Simulation summary

## TaSe$_2$, 2D slab, two layers, turned 180°, Se over Se
rVV10 results
density of states within about 0.2 eV of the Fermi level: 0.589 states/eV per atom
binding energy of the two layers: 0.337 J/m²

## C2H7O8P2Yb (P-1)
r2SCAN+rVV10 results
bulk over shear modulus: 1.85
longitudinal sound speed: 4.39 km/s
transverse sound speed: 2.46 km/s
mean sound speed: 2.74 km/s
Debye temperature: 379 K
minimum lattice thermal conductivity: 1.1 W/(m K)

## fluoro-tremolite Ca$_2$Mg$_5$Si$_8$O$_{22}$F$_2$
DFT (r2SCAN) results
elastic constant (C46): 2.3 GPa

## LuPtAl (Pnma)
DFT (r2SCAN) results
colour CIELAB (L*): 77
colour CIELAB (a*): 4
colour CIELAB (b*): 2
colour CIELAB (C*): 5

## CdCN$_2$ (R-3m), +3% biaxial strain in the (11-20) plane, other dimensions held
DFT-PBEsol results
energy relative to the unstrained cell: 17.99 meV/atom
mean in-plane stress, positive in tension: 7.010 GPa

## HfTa$_4$WN$_6$ (P3)
a learned potential, harmonic, on a structure that the potential relaxed and DFT didn't results
lowest optical phonon at Γ (negative if imaginary) by a learned potential: 140 cm⁻¹
highest phonon at Γ without the LO shift by a learned potential: 715 cm⁻¹
lowest phonon among the waves that double the cell (negative if imaginary) by a learned potential: 98 cm⁻¹
most imaginary phonon (negative, or 0 if there is none) by a learned potential: 0 cm⁻¹
top of the phonon spectrum by a learned potential: 715 cm⁻¹
mean phonon frequency by a learned potential: 395 cm⁻¹

## Ba$_4$Nb$_2$TeO$_{12}$ (R3m), point defect V$_{\mathrm{Ba}}$, site 3a at 0 0 0.15
r2SCAN with HSE06 band edges results
unpaired electrons (charge +2): 2
unpaired electrons (charge +1): 1
unpaired electrons (charge 0): 0.00
unpaired electrons (charge -1): 1
unpaired electrons (charge -2): 0.00

## AgCuAl$_2$Te$_4$ (I-4), electron transport
HSE06 + SOC results
Seebeck coefficient at 600 K (doping 1e+18 per cm³): -386 μV/K
Seebeck coefficient at 600 K (doping 1e+19 per cm³): -217 μV/K
Seebeck coefficient at 600 K (doping 1e+20 per cm³): -141 μV/K
Seebeck coefficient at 600 K (doping 1e+21 per cm³): -95 μV/K

## SnRuSe (P2$_1$/c)
DFT (r2SCAN) results
bulk modulus: 111 GPa

## AgAlSi2O6 (C2/c)
DFT (r2SCAN) results
elastic constant (C11): 70.2 GPa
elastic constant (C12): 23.9 GPa
elastic constant (C13): 36.5 GPa
elastic constant (C22): 92.8 GPa
elastic constant (C23): 82.5 GPa
elastic constant (C33): 196 GPa

## C49 TiSi$_2$ (Cmcm), (130) facet
DFT (r2SCAN) results
work function: 4.35 eV
expt.: TiSi2 (Fddd): work function = 4 eV (approximate mid-value of reported values)

## La$_2$W$_3$O$_{12}$ (C2/c), temperature: 300
Boltzmann equation in r2SCAN+U results
mean width of the phonons, as a share of their frequency, in r2SCAN+U at 300 K: 2.8 %
share of the lattice thermal conductivity that is tunnelling between modes in r2SCAN+U at 300 K: 21 %

## GaSnInO$_x$ glass (Ga:Sn:In = 38:33:29)
r2SCAN+rVV10 results
remark: a learned potential made the glass; this method failed its lab check; its conductivities tend to be low
Allen-Feldman thermal conductivity (100 K): 0.432 W/(m K)
Allen-Feldman thermal conductivity (150 K): 0.576 W/(m K)
Allen-Feldman thermal conductivity (200 K): 0.676 W/(m K)
Allen-Feldman thermal conductivity (250 K): 0.746 W/(m K)
Allen-Feldman thermal conductivity (400 K): 0.857 W/(m K)
Allen-Feldman thermal conductivity (500 K): 0.891 W/(m K)

## FeRuPt$_6$ (C2/m)
DFT (r2SCAN) results
largest spin moment within a sphere: 3.52 μB

## La$_5$YO$_8$(NO$_3$)$_2$ (P-1)
hybrid DFT (HSE06) results
calculated band gap: 3.28 eV

## PuSe$_2$ (P4/nmm), +1% biaxial strain in the (001) plane
MACE-MPA-0 (machine-learned potential) results
volume: 23.3 Å³/atom

## CrPd$_9$Sn$_2$ (P4/mmm)
DFT (r2SCAN) results
bulk modulus: 166 GPa

## Na$_4$Sc$_3$CrTe$_8$ (R-3m)
r2SCAN+rVV10 results
quadrupole coupling size (Cr): 1.45 MHz
highest NQR line (Cr): 0.727 MHz

## BaMg$_3$(CO$_3$)$_4$ (R32), point defect V$_{\mathrm{O}}$, site 18f at 0.01 0.22 0.2
r2SCAN with HSE06 band edges results
remark: further charges may be stable
zero phonon line (electron capture at charge +2): 3.93 eV
classical barrier to nonradiative capture (electron capture at charge +2): 0.08 eV

## YPd$_2$In$_3$ (P6/mmm)
r2SCAN+D3(BJ) results
energy of formation: -0.61 eV/atom

## NaLuS2 (R-3m)
DFT (r2SCAN) results
remark: without LO-TO splitting
top optical phonon: 290 cm-1

## S$_{0.85}$As$_{0.15}$ glass
r2SCAN+rVV10 results
remark: a learned potential made the glass
density: 2.35 g/cm³

## PbHfS$_3$ (Pnma), valence-band holes
r2SCAN + SOC results
Seebeck coefficient at 900 K (doping 1e+18 per cm³): 699 μV/K
Seebeck coefficient at 900 K (doping 1e+19 per cm³): 501 μV/K
Seebeck coefficient at 900 K (doping 1e+20 per cm³): 304 μV/K
Seebeck coefficient at 900 K (doping 1e+21 per cm³): 126 μV/K

## Ag4SeS (I41md)
r2SCAN+rVV10 results
field gradient Vzz (Se): 13.7 ×10²¹ V/m²
field gradient's asymmetry (Se): 0.01
field gradient Vzz (S): 8.07 ×10²¹ V/m²
field gradient's asymmetry (S): 0.10
quadrupole coupling size (S): 13.5 MHz
highest NQR line (S): 6.78 MHz

## CsTl2LaI6 (R3)
r2SCAN+rVV10 results
mean Bader charge (Cs): 0.84 e
mean Bader charge (Tl): 0.60 e
mean Bader charge (La): 1.89 e
mean Bader charge (I): -0.66 e

## alamosite (PbSiO$_3$)
r2SCAN + SOC results
valence spin splitting: 0.00 meV
valence spin splitting coefficient α: 0.00 eV Å
conduction spin splitting: 0.00 meV
conduction spin splitting coefficient α: 0.00 eV Å

## Ti$_2$V$_3$ (Fmmm)
r2SCAN+SOC results
volume: 14.8 Å³/atom

## Zn$_2$SiO$_4$-IV
DFT (r2SCAN) results
mean phonon frequency (Zn): 186 cm-1
mean phonon frequency (Si): 581 cm-1
mean phonon frequency (O): 501 cm-1

## ordered In$_{0.5}$Al$_{0.5}$N (I-42d)
DFT (r2SCAN) results
static permittivity: 10.2

## NaTi$_4$O$_8$ (P-1)
r2SCAN+U results
nearest neighbours (Ti–O): 1.79 Å
nearest neighbours (Na–O): 2.45 Å

## Mg$_4$Al$_3$ (P6/mmm)
DFT (r2SCAN) results
electrons per atom (filled shells, Al 3p): 2.8
band centre from the Fermi level (filled shells, Al 3p): -3.54 eV

## CsTaCl$_2$F$_4$ (P4$_2$/mcm)
DFT (r2SCAN) results
electron mass (in the ab plane): 14 m_e
electron mass (along c): 24 m_e